DFT results

Formula; Symmetry; Case; Functional; Result
trigonal CoMg2I6; P-31m, trigonal; -; HSE06; "calculated E_g^dir 2.93 eV; calculated SOC-corrected band gap 2.62 eV"
hexagonal Ni6YGe4; P-6m2, hexagonal; -; r²SCAN; "electron–phonon mass-enhancement parameter λ 0.33; relative contribution of the three lowest phonon branches to λ 25 %; superconducting transition temperature 0.00 K; T_c (anisotropic) 0.00 K; Sommerfeld constant γ including the electron-phonon factor (1 + λ) 21 mJ/(K² mol of formula units); total DOS at the Fermi level (both spins) 0.61 per eV per atom"
monoclinic Al2K3As3; P21/m, monoclinic; K interstitial (K_i); HSE06; "E(+1/0) - E_VBM 2.05 eV; E_CBM - E(+1/0) 0.04 eV"
Hf2WB6; P6/mmm; -; r²SCAN; "B–B nearest-neighbor distance 1.76 Å; nearest-neighbour W–B distance 2.46 Å; nearest-neighbour Hf–B distance 2.48 Å"